In2S3 (space group R-3c), Sb substituting for S, 1 in 24 by HISS → theoretical largest energy gap near the Fermi level 1.118 eV, theoretical energy separation between the highest filled and lowest empty states 1.118 eV, cell spin magnetic moment 1 μ_B, maximum site-projected spin moment 0.346 μ_B; vs experimental value: undoped In2S3 (I41/amd): band gap 2.1 eV
RuBe2 (space group P63/mmc, #194) by r²SCAN → rms atomic displacement of ruthenium per Cartesian direction at 0 K 0.032 angstrom, rms atomic displacement of beryllium per Cartesian direction at 0 K 0.063 angstrom